DFT results

Within r2SCAN, ScHf4TaGe4 (#83) is found to have a n(Sc 3d) per atom summed over filled states of 1.9, a DOS-weighted average of E − EF over occupied Sc 3d states of -1.51 eV, a n(Hf 5d) per atom summed over filled states of 3.2, a DOS-weighted average of E − EF over occupied Hf 5d states of -2.32 eV, a n(Ta 5d) per atom summed over filled states of 4.0 and a DOS-weighted average of E − EF over occupied Ta 5d states of -1.80 eV.

As10Se3 (#166) was studied in r2SCAN, where its ratio of the second-largest to the largest principal plasma energy equals 1, its flat-surface solar absorptance equals 47 %, its light transmittance τv of a layer of thickness 10 nm under daylight illumination equals 13 %, its Q_LSP (−ε′/ε″) at 633 nm equals 0.00, its R(633 nm) equals 54 % and its reflectance difference between polarizations at 633 nm equals 11 points.

Within r2SCAN, K2Li2ZrSe4 (#12) is found to have a principal EFG component Vzz at the K site of -0.97 ×10²¹ V/m², an EFG asymmetry (K) of 0.10, a magnitude of CQ(K) of 1.41 MHz, a highest ν_NQR(K) of 0.706 MHz, a principal EFG component Vzz at the Li site of 0.029 ×10²¹ V/m² and an EFG asymmetry (Li) of 0.98.

Sr2ZnRhO6 (#225) was studied in r2SCAN, where its principal EFG component Vzz at the Sr site equals 0.21 ×10²¹ V/m², its EFG asymmetry (Sr) equals 0.00, its magnitude of CQ(Sr) equals 1.53 MHz, its highest ν_NQR(Sr) equals 0.254 MHz, its principal EFG component Vzz at the Zn site equals -0.098 ×10²¹ V/m² and its EFG asymmetry (Zn) equals 0.00.